{"formula": "NiAs-type ScTe", "sg": "P63/mmc", "case": "wavelength: 633, thickness: 10", "xc": "DFT-r2SCAN", "redness a*": 4, "yellowness b*": -6, "chroma C*": 7, "share of sunlight that a flat surface absorbs [%]": 58, "transmittance of daylight through a film 10 nm thick [%]": 65, "width of the hyperbolic range of photon energy [eV]": 0.00}